{"formula": "Rb₂Hg₂SnTe₄", "sg": "C2/m", "case": "In_Sn, in the growth that favours it most", "xc": "r²SCAN+rVV10 with HSE06 band edges", "remark": "further charges may be stable", "E_f(q = +1, E_F = E_VBM) [eV]": 0.26}
{"formula": "InGaTeO₆", "sg": "P3̄1c", "xc": "r2SCAN", "ε_s": 11.3}
{"formula": "Ca2MgZn", "sg": "P4/mmm", "xc": "r2SCAN", "absolute value of the nuclear quadrupole coupling constant of magnesium [MHz]": 1.07, "highest pure quadrupole resonance frequency of magnesium [MHz]": 0.322, "V_zz at the Zn nucleus [×10²¹ V/m²]": -0.06, "quadrupole asymmetry parameter for zinc": 0.00, "absolute value of the nuclear quadrupole coupling constant of zinc [MHz]": 0.190, "highest pure quadrupole resonance frequency of zinc [MHz]": 0.057}
{"formula": "Ra₂HgO₂Br₂", "sg": "C2/m", "xc": "r²SCAN+rVV10", "Bader volume averaged over Ra sites [Å^3]": 30.0, "Bader volume averaged over Hg sites [Å^3]": 25.2, "Bader volume averaged over O sites [Å^3]": 16.0, "Bader volume averaged over Br sites [Å^3]": 38.2}
{"formula": "Mg₅Ni₃O₈", "sg": "R3̄m", "case": "at 600 K", "xc": "r²SCAN+U", "3rd-order/2nd-order force ratio in percent for thermal displacements with classical statistics": 20, "four-phonon percentage of the total scattering rate of heat-carrying phonons": 11}
{"formula": "BaP", "sg": "P6̄2m", "case": "at 300 K", "xc": "r²SCAN+rVV10", "median mean free path of heat-carrying phonons [nm]": 38, "median velocity of the phonons responsible for heat conduction [km s⁻¹]": 2.0, "median relaxation time of heat-carrying phonons [ps]": 16}
{"formula": "Zr₂ON₂", "sg": "P1", "case": "Co_Zr, site 1a at 0.53 0.27 0.33", "xc": "r²SCAN with HSE06 band edges", "300 K emission peak width (FWHM) for capture of a VBM hole by the -2 charge state [eV]": 0.50}
{"formula": "MnFe₂Ni", "sg": "P3m1", "case": "(112̄0) surface, 6.1 Å film", "xc": "HSE12s", "computed band gap [eV]": 0.00}
{"formula": "Pd₇Al₂Si₂", "sg": "Imm2", "xc": "r2SCAN", "unscreened intraband plasma energy [eV]": 3.80, "smallest principal value of unscreened ħω_p [eV]": 3.14, "lowest plasmon energy [eV]": 17.88, "α_s (opaque sample) [%]": 42, "luminous transmittance T_lum for a 10 nm thin film [%]": 25, "spectral extent of optical hyperbolicity [eV]": 0.00}
{"formula": "UCuGe", "sg": "P6̄m2", "case": "(112̄0) surface, 6.1 Å film", "xc": "PBEsol", "average nearest-neighbor distance ⟨d_NN⟩ [Å]": 2.566, "extent of the slab's atomic coordinates along the surface normal [Å]": 4.345, "shortest interatomic distance d_min [Å]": 2.378}
{"formula": "CsP₄N₇", "sg": "Pnma", "xc": "r2SCAN", "u_rms(N) along a at 298 K [Å]": 0.074, "rms vibrational amplitude of N in the b direction at 298 K [Å]": 0.069, "rms vibrational amplitude of nitrogen in the c direction at 298 K [Å]": 0.070}
{"formula": "LaPdCuGa₂", "sg": "I4̄m2", "xc": "r2SCAN", "ΔE_f [eV per atom]": -0.64}
{"formula": "ordered Cs₂Te₀.₅Se₀.₅", "sg": "P4/mmm", "xc": "vdW-DF-cx", "elastic constant C33 [GPa]": 24.24, "elastic constant C44 [GPa]": 2.83, "Poisson's ratio ν_H in the Hill approximation": 0.373, "aggregate compressional wave velocity V_P [km s⁻¹]": 2.244, "isotropic aggregate V_S [km s⁻¹]": 1.010, "elastic Debye temperature θ_D [K]": 91.06}
{"formula": "Dy2Ru2O7", "sg": "Fd-3m", "case": "at 600 K", "xc": "r2SCAN", "50% quantile of the κ_L-weighted phonon frequency distribution for a 100 nm grain size [cm^-1]": 58, "90% quantile of the κ_L-weighted phonon frequency distribution for a 100 nm grain size [cm^-1]": 381}
{"formula": "MnV₃S₈", "sg": "P6₃mc", "xc": "HSE06", "computed band gap [eV]": 0.18}
{"formula": "Sr₂ScGaO₅", "sg": "Cmc2₁", "xc": "r2SCAN", "E above hull [meV per atom]": 64, "E_coh [eV per atom]": 5.75, "crystal density [g cm⁻³]": 5.01}